[r2SCAN] Mg₁₆ZnAl₁₂ in Cm, monoclinic: E_hull = 8 meV/atom, cohesive energy per atom = 2.50 eV/atom, total density of states (TDOS) at E_F = 0.31 per eV per atom, band-structure Sommerfeld coefficient γ_band = 21.5 mJ/(mol K²), theoretical density = 2.29 g/cm^3
[r²SCAN+U] Ba4LaMn3O12 in R-3m: E_hull = 45 meV/atom, total density of states (TDOS) at E_F = 0.50 per eV per atom, band-structure Sommerfeld coefficient γ_band = 23.6 mJ/(mol K²), theoretical density = 5.95 g/cm^3